Compound & System & Method & Lattice specific heat at 298 K in the harmonic approximation (r2SCAN) [J/(mol K)] \\
\hline
Heusler Rh$_{2}$CuSn & element: Sn & r2SCAN, harmonic, at constant volume & 94.8 \\